DFT results

At the r2SCAN+D3(BJ) level, a two-dimensional structure of ordered ZrS$_{0.5}$Se$_{1.5}$ in Pmn2$_{1}$ (number of layers: 4) shows a cleavage energy E$_{cl}$ of 0.35 J/m^2.

At the rVV10 level, a two-dimensional structure of HfSeTe in Cm (1-layer) shows a cleavage energy E$_{cl}$ of 0.38 J/m^2.

At the HSE06+D3 level, a two-dimensional structure of GaAlSe$_{3}$ in Cmc2$_{1}$ (number of layers: 2) shows a cleavage energy E$_{cl}$ of 0.23 J/m^2.

At the r2SCAN+D3(BJ) level, a two-dimensional structure of MgTe in R$\bar{3}$m (number of layers: 3) shows a cleavage energy E$_{cl}$ of 0.22 J/m^2.